DFT results

According to GGA-PBEsol, cubic Laves phase HfZn2 has a cell volume of 373.0 Å³, a number of formula units Z of 8 and a volume per atom of 15.54 Å³.